DFT results

When Fe5Ga2Al [No. 139] is calculated with r2SCAN meta-GGA, the iron 3d density of states at the Fermi energy per eV per iron atom is 0.68, the gallium 4s density of states at the Fermi energy per eV per gallium atom is 0.035, the gallium 4p density of states at the Fermi energy per eV per gallium atom is 0.19 and the aluminum 3p density of states at the Fermi energy per eV per aluminum atom is 0.23.
When černýite (Cu2CdSnS4) is calculated with r2SCAN shifted to the HSE06 gap, the theoretical optical absorption onset relative to Eg is 0.02 eV, the photon energy at which the direct absorption coefficient reaches 10 μm⁻¹ is 2.11 eV, the linear absorption coefficient (direct transitions, 589 nm) is 9.9 per μm and the theoretical maximum power conversion efficiency of a 0.5 μm thick solar cell from direct absorption is 31.7 %.